DFT results

KBa8Ag7Te8F8 [I-4m2] was studied in r²SCAN+rVV10, where its magnetic moment equals 0.00 μB/formula unit. K3ReH6 [Fm-3m] was studied in hybrid DFT (HSE06) (remark: other calculations of this phase find no net moment), where its magnetic moment equals 2.0 μB/formula unit.